Simulation summary

Compound & Space group & System & Method & Remark & Result & experiment \\
\hline
AlAs$_{5}$Ga$_{2}$In$_{2}$ (100) & I$\bar{4}$m2 & 4.1-Å-thick slab & LDA & - & theoretical direct gap E$_{g}$,dir 1.410 eV & - \\
CrNb$_{3}$W$_{4}$ & P4/mmm & - & r2SCAN & - & reflectivity for light of wavelength 450 nm 55 %; reflectivity for light of wavelength 550 nm 61 %; reflectivity for light of wavelength 633 nm 62 %; reflectivity for light of wavelength 650 nm 62 % & - \\
Ag$_{4}$Ca$_{3}$Ga$_{4}$ & Immm & - & r2SCAN & - & perceptual lightness L* 84; CIE a* 2; CIELAB b* 6; chroma (C*$_{ab}$) 6 & - \\
YPd8Au2 & C2/m & - & r2SCAN & - & G 48.0 GPa; modulus of elasticity 131 GPa; Poisson coefficient 0.36; ρ 12.4 g cm⁻³; bulk modulus (K) 158 GPa; universal anisotropy index A^U 1.3 & - \\
Ga$_{8}$In$_{6}$Sn & R$\bar{3}$ & - & r2SCAN & - & average partial charge on indium by Bader partitioning 0.21 e; average partial charge on gallium by Bader partitioning -0.15 e; average partial charge on tin by Bader partitioning -0.05 e & - \\
NiPtS4 & P2/m & - & r2SCAN+rVV10 & - & G 25.1 GPa; modulus of elasticity 64.1 GPa; Poisson coefficient 0.28; ρ 5.69 g cm⁻³; bulk modulus (K) 32.5 GPa; universal anisotropy index A^U 8.7 & - \\
Cd$_{2}$HgSSe$_{2}$ & Cmc2$_{1}$ & substitutional Li impurity at the Cd site & HSE06 & - & acceptor ionization energy (0/-1) 0.04 eV; (0/-1) charge transition level below the CBM 1.16 eV & - \\
Cl$_{8}$NaNb$_{3}$ & R$\bar{3}$m & - & r2SCAN & - & splitting between the top valence band and the next same-spin band 0.04 eV & - \\
NbReSSe$_{3}$ & P3m1 & - & SOGGA & - & net magnetization 0.0 μB per atom & - \\
BaIrGa4 & Pmma & - & r2SCAN & - & nearest-neighbour Ir–Ga distance 2.37 Å; nearest-neighbour Ba–Ga distance 3.32 Å & - \\
S$_{4}$Sb$_{2}$Sr & Cmcm & 121Sb Mössbauer spectroscopy & r2SCAN+rVV10 & - & Sb Mössbauer isomer shift with respect to InSb -8.29 mm/s; Sb quadrupole coupling constant 1.83 mm/s; principal EFG component V$_{zz}$ at the Sb site -4.17 ×10²¹ V/m²; asymmetry parameter η of the Sb EFG tensor 0.17 & - \\
Sb3Te2 & R-3m & - & r2SCAN+rVV10 & - & volume per atom 31 Å³ per atom & - \\
Co$_{2}$Fe$_{3}$V & C2/m & - & r2SCAN & - & formation energy per atom -0.1 eV per atom & - \\
cubic perovskite CaCl$_{3}$Cs & - & - & r2SCAN+rVV10 & - & energy separation ΔE to the next valence band 0.00 eV & - \\
BaMg$_{2}$Bi$_{2}$(0001) grown on K$_{2}$PdCl$_{4}$(100) & - & - & r2SCAN+rVV10 & - & work of separation 0.477 J/m^2; shortest film–substrate distance 2.42 Å; interface dipole potential step ΔV 0.461 eV & - \\
La$_{3}$SiTe$_{2}$ & Fddd & - & r2SCAN+rVV10 & - & ρ × λ (worst axis) 35.2 ×10⁻¹⁶ Ω m² & - \\
cubic antiperovskite OSnSr$_{3}$ & - & substitutional B impurity at the Sn site & r2SCAN+rVV10 with HSE06 band edges & - & acceptor ionization energy (0/-1) 0.09 eV; (0/-1) charge transition level below the CBM 0.07 eV & - \\
tetragonal O$_{3}$PbV & - & - & DFT (HSE06) & - & energy gap E$_{g}$ of the HSE06 starting point for one-shot GW 3.23 eV & - \\
HfMo$_{6}$Ta$_{5}$ & Immm & - & r2SCAN & - & imaginary part of the interband dielectric function at 3 eV 19; imaginary part of the interband dielectric function at 5 eV 17 & - \\
SeTe$_{2}$ & P6$_{3}$mc & - & r2SCAN+D3(BJ) & - & conduction-band effective mass 0.12 m_0 & - \\
C$_{14}$H$_{26}$MnO$_{20}$S$_{2}$ & P$\bar{1}$ & - & r2SCAN+U+rVV10 & - & net magnetization 0.1 μB per atom & - \\
Co$_{3}$Fe$_{5}$ & R$\bar{3}$m & - & r2SCAN & - & average partial charge on iron by Bader partitioning 0.15 e; average partial charge on cobalt by Bader partitioning -0.26 e & - \\
SmAgUO5 & P-1 & - & r2SCAN & - & formation energy per atom -2.8 eV per atom & - \\
AuMgPdZn & Pmmm & - & r2SCAN & - & formation energy per atom -0.5 eV per atom & - \\
F$_{8}$SbV & P1 & - & r2SCAN+rVV10 & - & theoretical smallest direct band-gap energy E$_{g}$,dir 1.21 eV & - \\
ScPtZn4 & P6/mmm & - & r2SCAN & - & reflectivity for light of wavelength 450 nm 43 %; reflectivity for light of wavelength 550 nm 57 %; reflectivity for light of wavelength 633 nm 63 %; reflectivity for light of wavelength 650 nm 63 % & - \\
AlRh$_{2}$Zn & Fm$\bar{3}$m & - & r2SCAN & - & real part of the dielectric function at 633 nm -0.89; ε$_{2}$ at 633 nm 16 & - \\
HfI$_{6}$Ti & C2/m & - & r2SCAN with spin–orbit coupling & - & Ti orbital moment for magnetization along the b axis -0.009 μB & - \\
I$_{6}$MnNa$_{2}$Sr & R3 & - & r2SCAN+U+rVV10 shifted to the HSE06 gap & - & direct absorption edge (α = 1 μm⁻¹) 4.49 eV; theoretical E$_{onset}$ − E$_{g}$ 0.06 eV; direct absorption edge (α = 10 μm⁻¹) 4.69 eV; direct optical absorption coefficient α at λ = 589 nm 0.00 per μm; theoretical maximum power conversion efficiency of a 0.5 μm thick solar cell from direct absorption 0.0 % & - \\
Bi$_{2}$O$_{2}$Te & I4/mmm & positive charge carriers (holes) & r2SCAN with spin–orbit coupling & The undoped crystal's own electrons and holes change the coefficient by 10 μV/K or more up to 10²⁰ per cm³ at 300 K, up to 10²⁰ at 600 K and up to 10²⁰ at 900 K, and the second set's often at heavier doping and lower temperature too. Those values, of which some even have their sign reversed, hang on the overlap, and on giving electrons and holes the same relaxation time. r2SCAN can close a real gap. HSE06 gives these bands a gap of 0.05 eV & thermopower at 900 K for a doping level of 1e+18 cm⁻³ -14 uV/K; thermopower at 900 K for a doping level of 1e+19 cm⁻³ -10 uV/K; thermopower at 900 K for a doping level of 1e+20 cm⁻³ 29 uV/K; thermopower at 900 K for a doping level of 1e+21 cm⁻³ 80 uV/K & - \\
GdI$_{3}$·9H$_{2}$O & Pmmn & - & r2SCAN+rVV10 & - & μ_0M_s 0.21 T & - \\
S$_{4}$SnSr$_{2}$ & Ama2 & - & r2SCAN+rVV10 & - & convex hull distance ΔE$_{hull}$ 20 meV per atom; atomization energy per atom 4.46 eV per atom; ρ 3.75 g cm⁻³; energy of formation including the spin-orbit interaction -1.647 eV per atom & S4SnSr2 (orthorhombic): density = 3.76 g/cm³ (X-ray density) \\